CaCu2F9 (space group P321) / r2SCAN meta-GGA / G: 22.2 GPa / Young modulus: 53.8 GPa / lateral contraction ratio ν: 0.21 / calculated density: 3.74 g/cm^3 / bulk modulus −V(∂P/∂V): 28.0 GPa / AU: 2.5
Li2HgInF8 (space group I-4m2) / HSE06 hybrid DFT / maximum absolute local magnetic moment on Hg (atomic-sphere integration): 0.36 Bohr magnetons / maximum absolute local magnetic moment on F (atomic-sphere integration): 0.15 Bohr magnetons
YSc2Ga4 (space group Immm) / r2SCAN meta-GGA / spectral reflectance R(λ) at 450 nm: 40 % / spectral reflectance R(λ) at 550 nm: 45 % / spectral reflectance R(λ) at 633 nm: 53 % / spectral reflectance R(λ) at 650 nm: 54 %
Zr2Ag4Zn3 (space group Fmmm) / r2SCAN meta-GGA / small-sphere absorption in water over the 400–700 nm range: 19 μm²/μm³ / small-sphere absorption in water over the 700–1350 nm range: 4.8 μm²/μm³
As2Te (space group P-3m1) / r2SCAN+rVV10 / compression modulus: 41 GPa
Na2VCl5 (space group C2/m) / r2SCAN+U+rVV10 / average atomic basin volume of sodium from Bader analysis: 9.1 Å³ / average atomic basin volume of vanadium from Bader analysis: 9.7 Å³ / average atomic basin volume of chlorine from Bader analysis: 32.3 Å³
AgIn3P2Te2 (space group P-4m2) / r2SCAN+rVV10 / energy above hull (E_hull): 25 meV per atom / cohesive energy of the solid: 3.22 eV per atom / calculated density: 5.47 g/cm^3 / formation energy E_f calculated with spin–orbit coupling (SOC): -0.312 eV per atom
a-Al0.7Sn0.3O1.2N0.3 in contact with gallium nitride / r2SCAN with hybrid band edges (remark: a learned potential made the glass) / hole barrier height: 0.687 eV